tetragonal KSrSF in P4/mmm; optB86b-vdW; unit cell volume (4 atoms): 98.80 Å³
monoclinic GaClBrI in P21/m; LDA; unit-cell volume: 253.1 Å³; number of atoms in the cell: 8
alpha-LiMgP; PET-OMat-S (machine-learned potential); cell volume (Z = 4): 216.6 Å³
orthorhombic TiAuZnAl in Pmmm; r²SCAN; unit cell volume (4 atoms): 62.33 Å³
MgSiO3 post-perovskite; rigid-ion Morse (force field); volume of the conventional unit cell (Z = 4): 174.0 Å³; volume per atom: 8.698 Å³
N2S3O2 in C2/c; r2SCAN+D3(BJ)-ATM; unit cell volume: 478.1 Å³; number of atoms in the cell: 28
tetragonal K3NiO2 in P42/mnm; r²SCAN; volume of the unit cell (12 atoms): 252.4 Å³
rhombohedral Sc2Au4ZnSn in R-3m; r²SCAN; volume of the unit cell (hexagonal axes): 443.0 Å³; number of atoms in the cell: 24
monoclinic Li2Sn2Se3 in C2/m; r²SCAN; volume of the unit cell (Z = 2): 346.8 Å³; volume per atom: 24.77 Å³
monoclinic Pd2GeSi in P21; r2SCAN+rVV10; volume of the conventional unit cell: 122.3 Å³; number of atoms in the cell: 8
RbKFe2F6 in I422; r2SCAN+U; unit cell volume: 286.0 Å³; number of atoms in the cell: 20; volume per atom: 14.30 Å³
LuBiO4 in C2/c; HSE06; unit-cell volume: 304.9 Å³; number of formula units Z: 4
tetragonal HfPdGe in P4/nmm; PET-MAD-S 1.6 (machine-learned potential); unit cell volume: 109.5 Å³; number of formula units Z: 2
tetragonal Cr5Ge3 in I4/mcm; vdW-DF3-opt2; volume of the unit cell (32 atoms): 401.0 Å³
tetragonal CuCl2 in P4/mmm; LDA; conventional cell volume: 67.62 Å³; number of atoms in the cell: 3; volume per atom: 22.54 Å³
tetragonal LaEuPo2 in P4/mmm; r²SCAN; unit cell volume (Z = 1): 148.2 Å³